Simulation summary

| Formula | Symmetry | Case | Functional | Result |
|---|---|---|---|---|
| Sr10CuFe4O20 | I4/m | - | HSE06 | calculated E$_{g}$ 0.0 eV |
| La$_{2}$TiIr$_{3}$P$_{4}$ | P$\bar{4}$m2, No. 115 | - | r2SCAN | ⟨q$_{Bader}$⟩(La) 1.58 e; ⟨q$_{Bader}$⟩(Ti) 1.39 e; ⟨q$_{Bader}$⟩(Ir) -0.77 e; ⟨q$_{Bader}$⟩(P) -0.56 e |
| potassium lanthanum sulfide (KLaS$_{2}$) | R$\bar{3}$m, No. 166 | ε_[1$\bar{1}$00] = +1.5%, uniaxial | PBEsol+D3 | lowest zone-centre optic mode frequency (negative when imaginary) 97.59 cm-1 |
| chromium nitride (CrN) | I4/m, No. 87 | - | HSE06 | calculated E$_{g}$ 0.0 eV |
| holmium arsenate (HoAsO$_{4}$) | I4$_{1}$/amd, No. 141 | temperature: 600 K | r2SCAN | phonon frequency below which 50% of the heat is carried for a grain size of 100 nm 76 cm-1; phonon frequency below which 90% of the heat is carried for a grain size of 100 nm 256 cm-1 |
| ZnIn$_{2}$CrO$_{6}$ | P1, No. 1 | temperature: 600 K | r2SCAN+U | frequency below which phonons contribute 50% of κ$_{L}$ 56 cm-1; frequency below which phonons contribute 90% of κ$_{L}$ 159 cm-1 |
| C12H12BrP | C2/m | - | r2SCAN+rVV10 | electron effective mass m* 2.10 m0 |
| YGaF$_{6}$ | Fm$\bar{3}$m, No. 225 | - | r2SCAN | calculated E$_{g}$ 7.6 eV |